Calculations on K5AgO2Te [P4/mmm] with DFT (PBEsol) yield a conventional cell volume of 263.2 Å³ and a number of formula units Z of 1.
With DFT (PBEsol), we obtain for defect chalcopyrite HgAl2Se4 a conventional cell volume of 354.8 Å³ and a number of formula units Z of 2.
Calculations on VPt3 [Pmmn] with r2SCAN meta-GGA yield a conventional cell volume (8 atoms) of 117.2 Å³.
Calculations on Ni5AlSe [P4/mmm] with r2SCAN meta-GGA yield a conventional cell volume (Z = 1) of 85.19 Å³.
Calculations on RhAsTe [P2_13] with r²SCAN+rVV10 yield a conventional cell volume (12 atoms) of 236.2 Å³.
With r²SCAN+rVV10, we obtain for Li2(OH)Cl [P4mm] a conventional cell volume (Z = 1) of 56.15 Å³ and a volume per atom of 11.23 Å³.
With MACE-MPA-0 (machine-learned potential), we obtain for BaGa2Al4 [Cmmm] a conventional cell volume (Z = 2) of 305.7 Å³ and a volume per atom of 21.84 Å³.
With DFT (PBE), we obtain for K2AgAlCl6 [Fm-3m] a conventional cell volume (Z = 4) of 1044 Å³ and a volume per atom of 26.09 Å³.